Simulation summary

NaSrAs (F-43m)
functional: r²SCAN+rVV10
unit cell volume (Z = 4): 368.3 Å³

TlAgMgCl6 (thallium silver magnesium chloride) (P-31c)
functional: r²SCAN+rVV10
unit-cell volume: 430.9 Å³
number of atoms in the cell: 18

europium diselenide (I4/mcm)
functional: r2SCAN meta-GGA
conventional cell volume (12 atoms): 311.2 Å³

CaAgBiO4 (calcium silver bismuth oxide) (I-4)
functional: B1WC
remark: doubtful: it relaxed to a cell whose proportions differ from the given one's by over 8%
volume of the unit cell: 283.5 Å³
number of atoms in the cell: 14
volume per atom: 20.25 Å³

Ag4 Br1 N1 (P-43m)
functional: revPBE
conventional cell volume (6 atoms): 160.9 Å³

Ca1 Fe2 Ge2 Si2 Y1 (Amm2)
functional: r2SCAN meta-GGA
volume of the unit cell (Z = 2): 282.4 Å³

C15 TiCo2 (Fd-3m)
functional: r2SCAN meta-GGA
unit cell volume (Z = 8): 284.7 Å³
volume per atom: 11.86 Å³

NaLiNi2O4 (sodium lithium nickel oxide) (P2/m)
functional: DFT (PBE)
unit-cell volume: 75.25 Å³
number of atoms in the cell: 8
volume per atom: 9.406 Å³

In2Ge3Sb2 (Pc)
functional: r²SCAN+rVV10
volume of the unit cell: 1642 Å³
number of atoms in the cell: 56

intermetallic TiMnPd6 (P4/mmm)
functional: r2SCAN meta-GGA
unit cell volume (Z = 1): 118.5 Å³

La4Y4Bi3Sb (lanthanum yttrium bismuth antimonide) (I4mm)
functional: r²SCAN+D3(BJ)+SOC
unit-cell volume: 763.2 Å³
number of formula units Z: 2

C5 Si4 Ti1 (I-4m2)
functional: DFT (PBEsol)
unit cell volume (Z = 2): 216.8 Å³

C2 Si1 Ti3 V1 (Cmcm)
functional: DFT (PBEsol)
unit cell volume (Z = 4): 333.9 Å³

Li1 Na1 O1 S1 (P3m1)
functional: PET-OMAD-S (machine-learned potential)
unit cell volume (8 atoms): 129.7 Å³
volume per atom: 16.21 Å³

MgAl2Nb4O10 (magnesium aluminum niobium oxide) (Pnnm)
functional: r2SCAN meta-GGA
unit-cell volume: 375.0 Å³
number of formula units Z: 2

intermetallic Au5Ag6Al3 (P3m1)
functional: DFT (PBEsol)
unit cell volume (14 atoms): 231.4 Å³
volume per atom: 16.53 Å³

YAuAgGa (Imm2)
functional: DFT (PBEsol)
conventional cell volume: 152.2 Å³
number of formula units Z: 2
volume per atom: 19.03 Å³

intermetallic ZrTiTa12W2 (Fm-3)
functional: CHGNet 0.3.0 (machine-learned potential)
unit cell volume: 1184 Å³
number of formula units Z: 4

S1 Se5 Sn2 V1 (Cm)
functional: r²SCAN+rVV10
conventional cell volume (18 atoms): 438.7 Å³

intermetallic Nd2Ni2In (I41/amd)
functional: r2SCAN meta-GGA
unit cell volume (Z = 4): 440.4 Å³

cobalt monosulfide (F-43m)
functional: DFT (PBEsol)
unit cell volume: 116.8 Å³
number of atoms in the cell: 8
volume per atom: 14.60 Å³

Zr4N2SbS (P-6m2)
functional: r2SCAN meta-GGA
volume of the unit cell: 129.7 Å³
number of formula units Z: 1
volume per atom: 16.22 Å³

Ge7 Sn1 (P3m1)
functional: GFN1-xTB (tight binding)
conventional cell volume: 201.7 Å³
number of formula units Z: 1

Cd3 Cs2 P2 Se1 (P6/mmm)
functional: PET-OMat-S+D3(BJ) (machine-learned potential)
conventional cell volume: 434.5 Å³
number of formula units Z: 1